Computed values

We ran HSE06 on a random solid solution of InxAl1−xN (x = 0.633) in P63mc, No. 186 and found that its bandgap calculated with spin–orbit coupling (SOC) is 1.94 eV and its calculated E_g bowing factor is 2.33 eV.

When PbTe3 in Im-3m, No. 229 is calculated with HSE06, the bandgap calculated with spin–orbit coupling (SOC) is 0.00 eV.

When Zr4AuZn in P4/mmm is calculated with r2SCAN, the bandgap calculated with spin–orbit coupling (SOC) is 0.00 eV.

When Hf3Pd2Si3 in Cmcm, No. 63 is calculated with r2SCAN, the bandgap calculated with spin–orbit coupling (SOC) is 0.00 eV.